Simulation summary

Crystal & Space group & System & Functional & Remark & Density of states within about 0.4 eV of the Fermi energy [states/eV per atom] \\
\hline
Ti₃Ru₄Ni₂Al₃ & P3̄m1 & P3̄m1 site ordering, fraction of unlike pairs = 67% & OFR2 & - & 0.488 \\
Pt4Ag6LiAu & I4/mmm & - & TM & doubtful & 0.453 \\
SnMoS₃Se & C2/m & - & r²SCAN+D3(BJ) & - & 0.407 \\
violarite (FeNi2S4) & Fd-3m & - & optB86b-vdW & - & 0.593 \\
Sc₂Pd₉Te & P4/mmm & - & WC & - & 0.650 \\
HfZr₂Rh₂NiAl₃ & Cm & V_Al[0] defect (site 1 of 2), supercell size: 27 atoms & optB88-vdW & - & 0.574 \\
ScPtPdIn & Imm2 & - & LDA & - & 0.502 \\
Hf₅Te₈ & C2/m & V_Hf[0] defect (site 1 of 3), supercell size: 26 atoms & OFR2 & - & 0.388 \\